Y2Bi in I4/mmm | DFT (r2SCAN) | magnon bandwidth: 705 meV